DFT results

formula; symmetry; theory; result
La2IrTe; R-3m; PET-OMat-S (machine-learned potential); "unit cell volume (hexagonal axes) 366.2 Å³; number of atoms in the cell 12"
KHgAsSe3; P21/m; r²SCAN+rVV10; cell volume (12 atoms) 323.3 Å³
Cu2SnSeTe2; Cmc21; DFT (r2SCAN); "cell volume 645.4 Å³; number of atoms in the cell 24"
Pt4CuZn3; I4/mmm; DFT (PBEsol); "cell volume V (16 atoms) 220.6 Å³; volume per atom 13.79 Å³"
RaSnCl5F; Cm; r²SCAN+SOC; volume of the unit cell (16 atoms) 435.0 Å³
Ga2AsSb; Pmm2; DFT (PBEsol); "unit cell volume 306.5 Å³; number of formula units Z 3; volume per atom 25.54 Å³"
FeB-type TiSi; Pnma; hybrid DFT (HSE06); "conventional cell volume (Z = 4) 116.5 Å³; volume per atom 14.56 Å³"
BaCrF6; C2/m; r²SCAN+U; "unit cell volume 222.6 Å³; number of atoms in the cell 16; volume per atom 13.91 Å³"
Rb2NiH4; I4/mmm; hybrid DFT (HSE06); "volume of the unit cell 282.0 Å³; number of formula units Z 2"
Li2FeS2; P3m1; DFT (PBE); "unit cell volume 79.45 Å³; number of formula units Z 1; volume per atom 15.89 Å³"
Si; Ia-3; RPBE; "conventional cell volume 301.6 Å³; number of atoms in the cell 16; volume per atom 18.85 Å³"
Ca3ZnN2O; P4/mmm; DFT-LDA; "unit cell volume 101.6 Å³; number of formula units Z 1"
RbICl; R-3; DFT (PBE); volume of the unit cell (hexagonal axes, Z = 18) 3399 Å³
IrIn; C2/m; DFT (PBEsol); "volume of the unit cell 359.0 Å³; number of formula units Z 10"
KBaSb2O6; Fm-3m; DFT (r2SCAN); cell volume (Z = 4) 555.2 Å³
LaPtGe2; P21/m; PET-MAD-S 1.6 (machine-learned potential); cell volume (Z = 2) 169.5 Å³
V12CoGa3; Pmmm; DFT (r2SCAN); "cell volume V 210.4 Å³; number of atoms in the cell 16; volume per atom 13.15 Å³"
NaTl(BH4)2; R-3m; DFT (r2SCAN); conventional cell volume (hexagonal axes, Z = 3) 387.0 Å³
BaMgTe2; R3m; SCAN; "unit cell volume (hexagonal axes, Z = 3) 408.0 Å³; volume per atom 34.00 Å³"
L21 Co2HfSi; -; DFT (r2SCAN); "cell volume V 207.4 Å³; number of formula units Z 4; volume per atom 12.96 Å³"
HgGaAlSiAs4; Pc; r²SCAN+rVV10; "volume of the conventional unit cell (Z = 2) 370.2 Å³; volume per atom 23.14 Å³"
Hf4Zr3N8; C2/m; DFT (r2SCAN); "volume of the conventional unit cell 371.7 Å³; number of formula units Z 2; volume per atom 12.39 Å³"
HfTiMoCu; P4mm; r²SCAN+SOC; volume of the conventional unit cell (4 atoms) 65.23 Å³
MgSnP2; R3m; SevenNet-0 (machine-learned potential); conventional cell volume (hexagonal axes, 12 atoms) 308.8 Å³